compound, space group, theory, result
tetragonal In2PAs, "P-4m2, tetragonal", r²SCAN, cell volume 108.4 Å³; number of formula units Z 1
monoclinic Cu2PbO2, "C2/c, monoclinic", HSE, cell volume (20 atoms) 310.8 Å³
tetragonal Al5PAs4, "I-4m2, tetragonal", LAK, cell volume 459.1 Å³; number of formula units Z 2
trigonal PdAs2O6, "P-31m, trigonal", r²SCAN, cell volume (9 atoms) 94.94 Å³